Task: estimate the HSE06 hybrid DFT result for strontium calcium silicide (Sr₉CaSi₆) in C2/m.
Answer: electronic DOS in a window of about ±0.4 eV centered on the Fermi energy 0.400 states/eV per atom

Q: What does r2SCAN meta-GGA give for yttrium iron boride (YFeB) in P4/nmm?
A: The electronic DOS in a window of about ±0.4 eV centered on the Fermi energy is 0.575 states/eV per atom, the spin polarization P close to the Fermi level is -30.19 % and the largest on-site spin moment is 1.839 μ_B.

Q: What does MS2 give for a neutral N-on-C antisite (site 3 of 3) in Nb₆C₅N in P3̄1m (supercell of 36 atoms)?
A: The electronic DOS in a window of about ±0.4 eV centered on the Fermi energy is 0.416 states/eV per atom.

Q: What does r2SCAN+D3(BJ) give for zirconium titanium telluride (ZrTi₃Te₈) in R3̄m (remark: doubtful)?
A: The electronic DOS in a window of about ±0.4 eV centered on the Fermi energy is 0.388 states/eV per atom.

Task: estimate the TM result for GeSi in I4/mmm.
Answer: electronic DOS in a window of about ±0.4 eV centered on the Fermi energy 0.449 states/eV per atom

Task: estimate the vdW-DF2 result for the Mn-Ni compound MnNi₁₀ in C2/m (under uniaxial strain of +2.4% in the [010] direction).
Answer: electronic DOS in a window of about ±0.4 eV centered on the Fermi energy 1.468 states/eV per atom, spin polarization P close to the Fermi level -30.92 % and largest on-site spin moment 2.945 μ_B

Q: What does r2SCAN meta-GGA give for the Fe-Co-Mn-Ni compound Fe₆Co₂MnNi in P4mm (P4mm configuration, 0% heteroatomic pairs)?
A: The electronic DOS in a window of about ±0.4 eV centered on the Fermi energy is 0.541 states/eV per atom, the spin polarization P close to the Fermi level is -48.85 % and the largest on-site spin moment is 3.399 μ_B.

Q: What does DFT (PBEsol) give for Sn substituting for Al in LaPt3Al2 in P6/mmm (1 in 12)?
A: The electronic DOS in a window of about ±0.4 eV centered on the Fermi energy is 0.387 states/eV per atom.

Task: estimate the HISS result for hafnium niobium titanium carbide (HfNbTi₃C₅) in I4mm.
Answer: electronic DOS in a window of about ±0.4 eV centered on the Fermi energy 0.143 states/eV per atom

Task: estimate the DFT (PBEsol) result for Pt replacing Ni (next to 12 Ni) in Ni-Zn compound Ni₇Zn in Fm3̄m (substituted fraction x = 1/28).
Answer: electronic DOS in a window of about ±0.4 eV centered on the Fermi energy 1.268 states/eV per atom, spin polarization P close to the Fermi level -45.04 % and largest on-site spin moment 0.548 μ_B

Task: estimate the HSE06 hybrid DFT result for the Ru-Ir compound Ru₉Ir₇ in P3m1.
Answer: electronic DOS in a window of about ±0.4 eV centered on the Fermi energy 0.717 states/eV per atom

Task: estimate the DFT (PBEsol) result for titanium arsenide (Ti₅As₃) in P6₃/mcm.
Answer: electronic DOS in a window of about ±0.4 eV centered on the Fermi energy 0.912 states/eV per atom